DFT results

r²SCAN run on AgAl5 in P-1 (remark: metallic, and in good metals electrons carry most of the heat) finished: carrier thermal conductivity LσT at 300 K calculated with PBEsol = 130 W m-1 K-1, bulk modulus divided by modulus of rigidity = 2.39, longitudinal speed of sound = 5.99 km s⁻¹, shear sound velocity = 3.10 km s⁻¹, mean acoustic wave velocity = 3.47 km s⁻¹, characteristic Debye temperature Θ = 409 K, lower limit of lattice thermal conductivity = 1.1 W m-1 K-1
r²SCAN run on Pt2InBi in P-6m2 finished: electronic density of states at the Fermi level N(EF) = 0.40 per eV per atom
EAM (force field) run on PtCuAl2 in I-4m2 (remark: without LO-TO splitting) finished: highest Γ-point phonon frequency = 311 cm^-1
r²SCAN run on β-Ga2O3, hydrogen-vacancy pair (H_i–V_O) (remark: the atom fills the vacancy; at or just beyond a band edge in HSE06) finished: (+1/−1) charge transition level above the VBM = 3.38 eV
r²SCAN run on CoNi3Cu in R3m finished: nearest-neighbour Co–Ni distance = 2.46 Å, closest Cu–Cu contact distance = 2.46 Å, closest Ni–Ni contact distance = 2.46 Å
r²SCAN+rVV10 run on Sr2Ag2US6 in C2/m finished: electric field gradient Vzz at Ag = -10.2 ×10²¹ V/m², ηQ(Ag) = 0.64, electric field gradient Vzz at Sr = 3.39 ×10²¹ V/m², ηQ(Sr) = 0.52, Sr NQCC (absolute value) = 25.0 MHz, max. NQR freq. (Sr) = 4.08 MHz
r²SCAN run on BaAu3Ga in P4/nmm finished: ε2^inter(0.5 eV) = 77, ε2^inter(0.75 eV) = 46, ε2^inter(1 eV) = 29, ε2^inter(1.25 eV) = 20, ε2^inter(1.5 eV) = 12, ε2^inter(2 eV) = 11
r²SCAN run on zinc-blende CdSe finished: lattice thermal conductivity along the most conductive direction at 300 K (BTE, r2SCAN) = 8.27 W m-1 K-1
r²SCAN run on Mn3Co2Al3 in P4/mmm finished: largest local moment = 3.79 Bohr magnetons, magnetic polarization J = 0.00 T, abs((N_↑ − N_↓)/(N_↑ + N_↓)) at EF = 0.00 %, energy change from FM to the most stable non-FM ordering = -182.4 meV per magnetic atom
HSE06 run on Pt in place of Ni at the interface of NiAl(001) on GaAs(001), 1.56×10¹⁴ per cm² (remark: an idealized interface; the same calculation in r2SCAN failed its lab check on Si and Ge) finished: n-type Schottky barrier ΦBn = 0.69 eV, hole barrier height = 0.66 eV
r²SCAN run on Tutton salt K2Cu(SeO4)2·6H2O finished: Cu magnetic moment = 0.75 Bohr magnetons
r²SCAN run on KCuO2 (1 0 0) in Cmcm, KCuO2-terminated, with KCuO2 beneath finished: outward displacement of the outermost K atoms relative to the slab centre = -0.02 Å, outward displacement of the outermost Cu atoms relative to the slab centre = -0.15 Å, outward displacement of the outermost O atoms relative to the slab centre = -0.18 Å